Simulation summary

Task: estimate the r2SCAN+rVV10 result for ordered RbYSe1.5S0.5 (P3m1, No. 156).
Answer: hole mass (in the ab plane) 0.58 m_e

Q: What does r2SCAN give for Hf3CoAl3Si2 (P-62m)?
A: The volume is 16.0 Å³/atom.

Task: estimate the r2SCAN result for LaPd5 (F-43m, No. 216).
Answer: bulk modulus 134 GPa

Task: estimate the HSE06 result for Cs4In4PoTe3 (I4mm) (remark: doubtful: the gap is so narrow that the bands may be crossed or inverted).
Answer: calculated smallest direct gap 0.536 eV

Task: estimate the r2SCAN with HSE06 band edges result for the Li_{i} defect in LiBeN (P21/c, No. 14) (Δμ at the growth limit of lowest defect ΔHf) (remark: further charges may be stable).
Answer: formation energy with Fermi level in mid gap 0.86 eV

Task: estimate the r2SCAN+rVV10 result for Y2ThUAs4 (P2/m, No. 10).
Answer: magnetic moment 0.00 μB/atom

Task: estimate the r2SCAN result for Ca2ZrIr3 (P63/mmc, No. 194).
Answer: highest phonon energy 32 meV

Q: What does LAK give for Hg2PbGeP4 (I-4)?
A: The calculated band gap is 0.00 eV.